First-principles data

Calculations on Ba2BiCoO6 [I4/mmm] with r²SCAN+U shifted to the HSE06 gap yield a refractive index for 589 nm light polarised normal to the c axis of 3.04 and a refractive index n in the crystallographic c direction at λ = 589 nm of 3.07.

With DFT (r2SCAN), we obtain for La₂NiPt₃P₄ [P4̄m2, No. 115] a D_calc of 9.91 g/cm3.

Calculations on aluminum arsenide [P4₂/mnm, No. 136] with DFT (r2SCAN) yield a total magnetic moment per atom of 0.00 μB per atom.

With r²SCAN+rVV10 with HSE06 band edges, we obtain for cubic strontium telluride (100)/kesterite-type CZTS(100) a valence band discontinuity ΔEv (positive if higher in SrTe) of -0.427 eV and a conduction band discontinuity ΔEc (positive if higher in SrTe) of 0.442 eV.

With hybrid DFT (HSE06), we obtain for SrGa2Se4 [I422] a theoretical band gap Eg of 2.76 eV.

With hybrid DFT (HSE06), we obtain for NbAg₄ [I4/m, No. 87] (-2% isotropic strain within the (001) plane) a lowest Γ-point phonon frequency excluding acoustic modes (imaginary reported as negative) of 116.8 cm-1.

With DFT (LDA), we obtain for TlInBr₃ [R3, No. 146] (remark: doubtful: it includes the strain energy of another functional's geometry) an enthalpy of formation of -0.97 eV per atom.

With DFT (r2SCAN), we obtain for SrPt₄ZnSb [R3̄, No. 148] a shortest Pt–Sb bond length of 2.52 angstrom, a shortest Pt–Zn bond length of 2.62 angstrom, a shortest Sr–Zn bond length of 3.15 angstrom and a shortest Sr–Pt bond length of 3.21 angstrom.